Computed values

Task: estimate the PBEsol+DMFT result for TiNbCN [P4/mmm].
Answer: electronic specific heat coefficient 4.172 mJ/(mol K²)